Simulation summary

MgTiSeCl3 (P3m1); r²SCAN+U+rVV10; unit cell volume: 136.0 Å³; number of atoms in the cell: 6
orthorhombic CsCuF<sub>5</sub> (cesium copper fluoride) (Immm); vdW-DF; unit cell volume: 234.4 Å³; number of formula units Z: 2